Simulation summary

- In2 O6 Te1 (space group Pnnm, no. 58), temperature: 600 K: DFT-r2SCAN phonon thermal conductivity in the a direction inside one 100 nm grain 2.5 W/(m·K), intragranular κ_lat along the b axis (grain size 100 nm) 5.2 W/(m·K), single-grain lattice thermal conductivity κ_l (c axis, 100 nm grain) 3.9 W/(m·K)
- FrGd2F7 (space group Cmmm): DFT-r2SCAN avg. spin mag. moment per Gd (own + induced) 7 μB